DFT results

formula & space group & system & method & remark & result \\
\hline
Ba3Ga2HfO8 & P-3m1 & electrons & HSE06 + spin-orbit coupling & - & thermopower at 900 K for a doping level of 1e+18 cm⁻³ -524 μV K⁻¹; thermopower at 900 K for a doping level of 1e+19 cm⁻³ -327 μV K⁻¹; thermopower at 900 K for a doping level of 1e+20 cm⁻³ -148 μV K⁻¹ \\
rock-salt ZnSe & - & holes & r2SCAN + spin-orbit coupling & The undoped crystal's own electrons and holes change the coefficient by 10 μV/K or more up to 10²¹ per cm³ at 300 K, up to 10²¹ at 600 K and up to 10²¹ at 900 K, and the second set's often at heavier doping and lower temperature too. Those values hang on the overlap, and on giving electrons and holes the same relaxation time. r2SCAN can close a real gap. HSE06 gives these bands no gap & thermopower at 900 K for a doping level of 1e+18 cm⁻³ 46 μV K⁻¹; thermopower at 900 K for a doping level of 1e+19 cm⁻³ 46 μV K⁻¹; thermopower at 900 K for a doping level of 1e+20 cm⁻³ 50 μV K⁻¹; thermopower at 900 K for a doping level of 1e+21 cm⁻³ 73 μV K⁻¹ \\
InScTe3 & Cmc21 & electrons & HSE06 + spin-orbit coupling & - & thermopower at 900 K for a doping level of 1e+18 cm⁻³ -482 μV K⁻¹; thermopower at 900 K for a doping level of 1e+19 cm⁻³ -452 μV K⁻¹; thermopower at 900 K for a doping level of 1e+20 cm⁻³ -258 μV K⁻¹; thermopower at 900 K for a doping level of 1e+21 cm⁻³ -85 μV K⁻¹ \\
SnAg2TeSe2 & Cmc21 & electrons & HSE06 + spin-orbit coupling & - & thermopower at 900 K for a doping level of 1e+18 cm⁻³ -316 μV K⁻¹; thermopower at 900 K for a doping level of 1e+19 cm⁻³ -174 μV K⁻¹; thermopower at 900 K for a doping level of 1e+20 cm⁻³ -79 μV K⁻¹ \\
La2W3O12 & C2/c & holes & r2SCAN + spin-orbit coupling & The holes are so heavy that they may hop rather than move in bands, which the calculation assumes & thermopower at 900 K for a doping level of 1e+18 cm⁻³ 833 μV K⁻¹; thermopower at 900 K for a doping level of 1e+19 cm⁻³ 634 μV K⁻¹; thermopower at 900 K for a doping level of 1e+20 cm⁻³ 436 μV K⁻¹; thermopower at 900 K for a doping level of 1e+21 cm⁻³ 239 μV K⁻¹ \\
CsCOF3 & P21/c & electrons & r2SCAN + spin-orbit coupling & - & thermopower at 900 K for a doping level of 1e+18 cm⁻³ -559 μV K⁻¹; thermopower at 900 K for a doping level of 1e+19 cm⁻³ -362 μV K⁻¹; thermopower at 900 K for a doping level of 1e+20 cm⁻³ -176 μV K⁻¹ \\
BeO & P42/mnm & holes & r2SCAN + spin-orbit coupling & - & thermopower at 900 K for a doping level of 1e+18 cm⁻³ 798 μV K⁻¹; thermopower at 900 K for a doping level of 1e+19 cm⁻³ 600 μV K⁻¹; thermopower at 900 K for a doping level of 1e+20 cm⁻³ 403 μV K⁻¹; thermopower at 900 K for a doping level of 1e+21 cm⁻³ 213 μV K⁻¹ \\
TiZnTeO6 & P-31c & holes & HSE06 + spin-orbit coupling & - & thermopower at 900 K for a doping level of 1e+18 cm⁻³ 882 μV K⁻¹; thermopower at 900 K for a doping level of 1e+19 cm⁻³ 683 μV K⁻¹; thermopower at 900 K for a doping level of 1e+20 cm⁻³ 485 μV K⁻¹; thermopower at 900 K for a doping level of 1e+21 cm⁻³ 286 μV K⁻¹ \\
stannite-type InZn2CuS4 & - & electrons & HSE06 + spin-orbit coupling & - & thermopower at 900 K for a doping level of 1e+18 cm⁻³ -429 μV K⁻¹; thermopower at 900 K for a doping level of 1e+19 cm⁻³ -237 μV K⁻¹; thermopower at 900 K for a doping level of 1e+20 cm⁻³ -88 μV K⁻¹ \\
MoYN3 & C2/c & holes & r2SCAN + spin-orbit coupling & - & thermopower at 900 K for a doping level of 1e+18 cm⁻³ 742 μV K⁻¹; thermopower at 900 K for a doping level of 1e+19 cm⁻³ 544 μV K⁻¹; thermopower at 900 K for a doping level of 1e+20 cm⁻³ 350 μV K⁻¹; thermopower at 900 K for a doping level of 1e+21 cm⁻³ 184 μV K⁻¹ \\
Al4CON2 & I-42m & holes & HSE06 + spin-orbit coupling & - & thermopower at 900 K for a doping level of 1e+18 cm⁻³ 737 μV K⁻¹; thermopower at 900 K for a doping level of 1e+19 cm⁻³ 539 μV K⁻¹; thermopower at 900 K for a doping level of 1e+20 cm⁻³ 342 μV K⁻¹; thermopower at 900 K for a doping level of 1e+21 cm⁻³ 159 μV K⁻¹ \\
chalcopyrite AgInSe2 & I-42d & electrons & r2SCAN + spin-orbit coupling & The undoped crystal's own electrons and holes change the coefficient by 10 μV/K or more up to 10¹⁸ per cm³ at 600 K and up to 10¹⁸ at 900 K, and the second set's often at heavier doping and lower temperature too. Those values hang on the gap, and on giving electrons and holes the same relaxation time. r2SCAN usually makes a gap too narrow. HSE06 gives these bands a gap of 0.90 eV & thermopower at 900 K for a doping level of 1e+18 cm⁻³ -191 μV K⁻¹; thermopower at 900 K for a doping level of 1e+19 cm⁻³ -149 μV K⁻¹ \\